Crystal & Symmetry & System & Functional & Remark & Result \\
\hline
marcasite-type NiSb₂(110) contact on tetragonal Si₃Ge(112) [diamond structure (110)] & - & - & r2SCAN+rVV10 with HSE06 band edges & this method failed a lab check: a barrier's change between two metals on one substrate & Schottky barrier to the conduction band 0.52 eV; Schottky barrier to the valence band 0.31 eV \\
Zn₂CdTe₃ & Cc & under biaxial strain of +1.5% in the (001) plane, other dimensions fixed & bond-order (force field) & - & strain-induced change in total energy 4.589 meV per atom; average of the two in-plane principal stresses (tension taken as positive) 1.598 GPa \\
monoclinic BiO₂(111̄)/tetragonal SnO₂(110) & - & - & r2SCAN+rVV10 with HSE06 band edges & - & valence-band edge of BiO₂ above that of SnO₂ 0.424 eV; conduction-band edge of BiO₂ above that of SnO₂ -0.120 eV \\
NbAlCa₂O₆ & P2₁/c & - & B3LYP & - & calculated energy band gap 5.43 eV \\
Zn₂Be₂TeSe₃ & Pm & under biaxial strain of +2% in the (100) plane, other dimensions fixed & DFT-r2SCAN & - & strain-induced change in total energy 8.195 meV per atom; average of the two in-plane principal stresses (tension taken as positive) 2.954 GPa \\
AgPd₂Sc₂ & P4/mbm & - & DFT-r2SCAN & - & Vzz at the Sc nucleus 2.36 ×10²¹ V/m²; scandium electric field gradient (EFG) asymmetry parameter 0.19; magnitude of the Sc quadrupole coupling constant 12.5 MHz; Sc NQR frequency ν_NQR (highest line) 2.68 MHz; Vzz at the Pd nucleus 7.42 ×10²¹ V/m²; palladium electric field gradient (EFG) asymmetry parameter 0.48 \\
cubic lanthanum titanium trioxide & - & (211) slab, outermost layer half a layer of O, subsurface LaTiO & DFT-r2SCAN & - & work function Φ 3.00 eV \\
Ag₅GdRa₂S₆ & C2/m & - & DFT-r2SCAN & - & DOS effective mass md* of the conduction band 0.94 m_0; NC (300 K) 2.3e+19 cm^-3; energy distance to the next-lowest conduction band with the same spin orientation 0.24 eV; effective hole mass 1.0 m_0; density of states effective mass of holes 1.1 m_0; effective density of states at the valence band edge at room temperature 2.9e+19 cm^-3 \\
TiNbSe4 & P2/m & +2% biaxial strain in the (001) plane & vdW-DF3-opt2 & - & calculated energy band gap 0.00 eV \\
MoCeO₄Cl & Pc & - & rev-vdW-DF2 & - & m_spin(Ce) 0.66 μ_B; m_spin(Mo) 0.04 μ_B \\
Cu2In2TeS3 & C2 & electrons & r2SCAN + spin-orbit coupling & The undoped crystal's own electrons and holes change the coefficient by 10 μV/K or more up to 10¹⁸ per cm³ at 600 K and up to 10¹⁹ at 900 K, and the second set's often at heavier doping and lower temperature too. Those values hang on the gap, and on giving electrons and holes the same relaxation time. r2SCAN usually makes a gap too narrow. HSE06 gives these bands a gap of 1.01 eV & thermopower at 600 K for a doping level of 1e+18 cm⁻³ -223 μV K⁻¹; thermopower at 600 K for a doping level of 1e+19 cm⁻³ -124 μV K⁻¹; thermopower at 600 K for a doping level of 1e+20 cm⁻³ -49 μV K⁻¹ \\
GaCd₃Cu₈GdGe₃Te₄Se₁₂ & Cm & - & r2SCAN+rVV10 & - & mass density 5.92 g/cc; ΔE vs. competing phases 61 meV per atom; E_coh 3.53 eV atom⁻¹ \\
InAg₂GdO₄ & P3̄m1 & - & DFT-r2SCAN & - & DOS effective mass md* of the conduction band 0.40 m_0; NC (300 K) 6.4e+18 cm^-3; energy distance to the next-lowest conduction band with the same spin orientation 2.23 eV; effective hole mass 1.7 m_0; density of states effective mass of holes 8.4 m_0; effective density of states at the valence band edge at room temperature 6.1e+20 cm^-3 \\
Pt₂RbO₃ & R3̄m & - & r2SCAN + spin-orbit coupling & - & VB spin splitting 0.00 meV; spin-splitting parameter α of the valence band 0.00 eV Å; spin-splitting energy ΔE (CB) 0.00 meV; coefficient α of the linear-in-k spin splitting in the conduction band 0.00 eV Å \\
CaBe2SiO5 & P31c & - & DFT-r2SCAN & - & calculated energy band gap 5.32 eV \\
MoW₂S₄Se₂ & P6̄m2 & chromium dopant on a molybdenum site (Cr_Mo), 1 in every 4 substituted & HSE06+D3(BJ) & - & calculated largest spacing between adjacent energy levels near the Fermi level 1.475 eV; calculated HOMO-LUMO gap 1.475 eV \\